{"formula": "Ba₂CuScO₄", "sg": "P4/mmm", "xc": "AMSET without the carriers' screening of phonons (r2SCAN's bands fitted to HSE06's, with spin-orbit coupling)", "mobility of electrons at 600 K by AMSET [cm²/(V s)]": 2, "peak power factor with electrons at 600 K by AMSET [μW/(cm K²)]": 3.1, "Seebeck coefficient with 10¹⁹ electrons per cm³ at 600 K by AMSET [μV/K]": -471, "peak figure of merit with electrons at 600 K for an assumed lattice": 0.16, "mobility of electrons at 600 K by AMSET along the second-best axis [cm²/(V s)]": 2, "rate at which polar phonons scatter electrons in the pure crystal at 600 K [per ps]": 615.3}
{"formula": "Ce₂AlVO₆", "sg": "P2₁/c", "xc": "r2SCAN+U", "net magnetic moment [μB/atom]": 0.40}
{"formula": "CsSc₃Te₅", "sg": "P2₁/m", "xc": "r2SCAN+rVV10", "volume [Å³/atom]": 32.9}
{"formula": "W₃TeO₁₂", "sg": "P1", "xc": "r2SCAN", "spontaneous polarisation [μC/cm²]": 37.5, "switching barrier upper bound [meV/atom]": 14.7, "polar well depth upper bound [meV/atom]": 14.7, "ideal switching field upper bound [MV/cm]": 7.8, "non-polar reference's energy above the crystal [meV/atom]": 14.7}
{"formula": "CeRu₃Si₂", "sg": "P6/mmm", "xc": "r2SCAN", "absorption of a small sphere in water (400 to 700 nm) [μm²/μm³]": 15, "absorption of a small sphere in water (700 to 1350 nm) [μm²/μm³]": 4.4}
{"formula": "Ta₂Ti₂CN", "sg": "Imm2", "xc": "PBEsol", "formation energy [eV/atom]": -0.90}
{"formula": "Ni₃Mo on top of a-HfO₂", "xc": "r2SCAN with HSE06 band edges", "remark": "a learned potential made the glass; doubtful", "hole barrier [eV]": 3.589}
{"formula": "Cu₃AsO₄", "sg": "I-42m", "xc": "r2SCAN", "net magnetic moment [μB/atom]": 0.00}
{"formula": "CsHO", "sg": "Cmc2₁", "case": "under biaxial strain of -1.5% in the (001) plane", "xc": "r2SCAN", "volume [Å³/atom]": 18.3}
{"formula": "SrCuSb", "sg": "P4/nmm", "xc": "PBEsol+D3(BJ)", "density of states within about 0.2 eV of the Fermi level [states/eV per atom]": 0.182}
{"formula": "K3AlAs2", "sg": "P-1", "xc": "r2SCAN+rVV10", "shear modulus [GPa]": 9.6, "Young's modulus [GPa]": 24.7, "Poisson ratio": 0.29, "density [g/cm³]": 2.64, "hydrostatic bulk modulus [GPa]": 19.3, "universal anisotropy index": 0.95}
{"formula": "SrSi₂B₂O₈(101) surface", "sg": "Pnma", "case": "terminated by half a layer of O, with Sr beneath, from the bulk band edges", "xc": "r2SCAN", "surface electron affinity [eV]": 0.70}
{"formula": "Eu₃MgTa₂O₉", "sg": "P-3m1", "xc": "r2SCAN shifted to the HSE06 gap", "theoretical onset above band gap [eV]": 0.04, "onset of direct absorption at 10 per μm [eV]": 2.33, "direct absorption at 589 nm [per μm]": 2.1, "efficiency of an ideal solar cell 0.5 μm thick by direct absorption [%]": 21.2}
{"formula": "Zn₃BeO₄", "sg": "Pmn2₁", "case": "O-site vacancy (VO), 4b site (0.22, 0.68, 0.6)", "xc": "DD-RSH-CAM", "remark": "further charges may be stable", "transition level above valence band (+2/0) [eV]": 3.25, "transition level below conduction band (+2/0) [eV]": 1.83}
{"formula": "CrSbS₄", "sg": "C2/m", "case": "temp. 600 K", "xc": "r2SCAN+rVV10", "lattice thermal conductivity within one 100 nm grain (a) [W/(m K)]": 0.83, "lattice thermal conductivity within one 100 nm grain (b) [W/(m K)]": 9.7, "lattice thermal conductivity within one 100 nm grain (c) [W/(m K)]": 6.5}
{"formula": "HgCdTe₂", "sg": "R3m", "xc": "r2SCAN", "formation energy [eV/atom]": -0.38}
{"formula": "Mn₂SiS₄ olivine", "case": "temp. 600 K", "xc": "r2SCAN", "frequency below which heat is carried in 100 nm grains (50%) [cm-1]": 52, "frequency below which heat is carried in 100 nm grains (90%) [cm-1]": 149}
{"formula": "La₈CoRh₃", "sg": "R-3m", "xc": "r2SCAN", "field gradient Vzz (Co) [×10²¹ V/m²]": -0.63, "field gradient's asymmetry (Co)": 0.00, "quadrupole coupling size (Co) [MHz]": 6.36, "highest NQR line (Co) [MHz]": 1.36, "field gradient Vzz (Rh) [×10²¹ V/m²]": -4.45, "field gradient's asymmetry (Rh)": 0.32}
{"formula": "LiLa₂In", "sg": "Fm-3m", "xc": "r2SCAN", "volume [Å³/atom]": 30.6}
{"formula": "Ag₂Mg(SeO₃)₂", "sg": "C2/m", "xc": "r2SCAN", "mean Bader basin volume (Ag) [Å³]": 17.2, "mean Bader basin volume (Mg) [Å³]": 4.8, "mean Bader basin volume (Se) [Å³]": 13.1, "mean Bader basin volume (O) [Å³]": 13.0}
{"formula": "MoPdPt", "sg": "Pmmm", "xc": "r2SCAN", "formation energy [eV/atom]": -0.25}
{"formula": "TaVIr₂Ge₂", "sg": "Pm", "xc": "r2SCAN", "hole mass (at 2° from the normal to the ab plane) [m_e]": 0.85, "hole mass (across that direction) [m_e]": 0.80}
{"formula": "VSi", "sg": "Pnma", "xc": "HSE06", "density of states within about 0.2 eV of the Fermi level [states/eV per atom]": 0.512}
{"formula": "CoPd2Se6", "sg": "C2/m", "xc": "r2SCAN+rVV10", "remark": "elastically unstable", "elastic constant (C11) [GPa]": 58.8, "elastic constant (C12) [GPa]": 33.5, "elastic constant (C13) [GPa]": 27.8, "elastic constant (C22) [GPa]": 121, "elastic constant (C23) [GPa]": 59.1, "elastic constant (C33) [GPa]": 120}